DFT results

crystal	symmetry	method	result
Sr2Au7Sb	P-4m2	r²SCAN	Au–Au nearest-neighbor distance 2.64 Å; shortest Au–Sb distance 2.86 Å; shortest Sr–Au distance 3.28 Å
PtGeO4	Cmmm	r²SCAN	shortest Ge–O distance 1.88 Å; shortest Pt–O distance 1.99 Å
EuV2O2F8	P-1	r²SCAN+rVV10	shortest V–O distance 1.55 Å; shortest V–F distance 1.83 Å; shortest Eu–F distance 2.37 Å
SrGdCrO4	I4mm	r²SCAN+U	shortest Cr–O distance 1.92 Å; shortest Gd–O distance 2.26 Å; shortest Sr–O distance 2.35 Å
PdCeF6	P-31c	r²SCAN	shortest Pd–F distance 2.15 Å; shortest Ce–F distance 2.18 Å
Ca5Mg2	R-3m	r²SCAN	shortest Ca–Mg distance 3.39 Å
CuNiZr4	P4/mcc	r²SCAN	Cu–Cu nearest-neighbor distance 2.59 Å; Ni–Ni nearest-neighbor distance 2.59 Å; shortest Zr–Ni distance 2.75 Å
Bi4AuPt3Sr2	P-4m2	r²SCAN+rVV10	shortest Pt–Bi distance 2.68 Å; shortest Au–Bi distance 2.82 Å; shortest Sr–Pt distance 3.54 Å
iodine	Immm	r²SCAN+rVV10	I–I nearest-neighbor distance 2.94 Å
VTaO4	P21/c	r²SCAN+U	shortest Ta–O distance 1.97 Å; shortest V–O distance 2.01 Å
In3Ga2	P4/mbm	r²SCAN	Ga–Ga nearest-neighbor distance 2.58 Å; shortest In–Ga distance 2.95 Å
Ir5Ta3	Cmmm	r²SCAN	shortest Ta–Ir distance 2.71 Å